Within r2SCAN+rVV10, melt-quenched amorphous In15S85 (at.%) (remark: a learned potential made the glass) is found to have an isochoric specific heat capacity from harmonic phonons at 500 K of 0.537 J/g·K and an isochoric specific heat capacity from harmonic phonons at 600 K of 0.544 J/g·K.

Within r2SCAN+rVV10, melt-quenched amorphous In11Ge48Se16S25 (at.%) (remark: a learned potential made the glass) is found to have an isochoric specific heat capacity from harmonic phonons at 500 K of 0.357 J/g·K and an isochoric specific heat capacity from harmonic phonons at 600 K of 0.360 J/g·K.